Simulation summary

We ran MACE-MPA-0 (machine-learned potential) on Pb₂GeSiO₈ (C2/m) and found that its unit-cell volume (24 atoms) is 278.4 Å³.

We ran r2SCAN+rVV10 on LiPtSn (F-43m) and found that its unit cell volume (12 atoms) is 230.9 Å³ and its volume per atom is 19.24 Å³.

We ran PBEsol on Fe₂IrNi₂ (R-3m) (remark: not the ground state) and found that its cell volume V (hexagonal axes, 15 atoms) is 174.6 Å³.

We ran r2SCAN+rVV10 on PdS (P42/mmc) and found that its unit cell volume (4 atoms) is 74.40 Å³.

We ran r2SCAN on CaAg₃O(PO₄)₃ (P2₁/m) and found that its volume of the unit cell (Z = 2) is 511.6 Å³.

When SnSiO₄ (Pmmm) is calculated with PBEsol, the volume of the unit cell is 121.8 Å³, the number of formula units Z is 2 and the volume per atom is 10.15 Å³.

We ran PBEsol on YInS₃ (Pnma) and found that its volume of the unit cell (20 atoms) is 428.2 Å³.

When Tm₂Fe₂Br (P6₃/mmc) is calculated with r2SCAN, the unit cell volume (Z = 2) is 207.8 Å³.

When VCrO2Cl2 (Pmm2) is calculated with rev-vdW-DF2, the unit cell volume is 95.82 Å³, the number of formula units Z is 1 and the volume per atom is 15.97 Å³.

When MnRh₂Ir₅ (I4/mmm) is calculated with r2SCAN, the conventional cell volume (16 atoms) is 222.9 Å³ and the volume per atom is 13.93 Å³.

We ran r2SCAN+rVV10 on TiNb₅Al₂C₄ (P3m1) and found that its unit cell volume is 159.5 Å³ and its number of formula units Z is 1.

We ran PET-OMAD-S (machine-learned potential) on AlGa₃PAs₂Sb (P1) and found that its unit cell volume (8 atoms) is 187.3 Å³.

We ran r2SCAN+rVV10 on antifluorite Li₂Se and found that its unit cell volume (12 atoms) is 212.3 Å³ and its volume per atom is 17.69 Å³.

We ran HSE12 on TaRu₂ (Cmmm) and found that its volume of the conventional unit cell is 177.1 Å³, its number of atoms in the cell is 12 and its volume per atom is 14.76 Å³.

We ran r2SCAN+rVV10 on Tl₂InAlP₄ (I-4) and found that its volume of the unit cell is 396.8 Å³ and its number of formula units Z is 2.

When CsRbAlInO₄ (P2/m) is calculated with r2SCAN, the conventional cell volume is 118.0 Å³ and the number of atoms in the cell is 8.

We ran PBE+D3 on rock-salt AgF (Fm-3m) and found that its unit cell volume is 126.2 Å³, its number of formula units Z is 4 and its volume per atom is 15.78 Å³.

We ran r2SCAN on VWCoNiB₂ (Pmn2₁) and found that its unit cell volume is 117.1 Å³, its number of atoms in the cell is 12 and its volume per atom is 9.760 Å³.

When Rb₂NbF₂Br₄ (C2/m) is calculated with r2SCAN, the cell volume (18 atoms) is 539.0 Å³ and the volume per atom is 29.94 Å³.

When MgCuP (P4/nmm) is calculated with vdW-DF2, the unit-cell volume is 98.15 Å³ and the number of formula units Z is 2.

We ran MS-B86bl on Ag₈CuIn₃ (P3m1) and found that its volume of the conventional unit cell (12 atoms) is 223.9 Å³.

When HgInAsSe (R3m) is calculated with PBE, the conventional cell volume (hexagonal axes) is 361.4 Å³ and the number of formula units Z is 3.

We ran PBE+D3(BJ) on Pt₃SSe₅ (Cm) and found that its unit cell volume is 349.0 Å³ and its number of atoms in the cell is 18.

We ran PBE on Hf₂Ti₂TaN₅ (R3m) and found that its unit cell volume (hexagonal axes, Z = 3) is 320.5 Å³.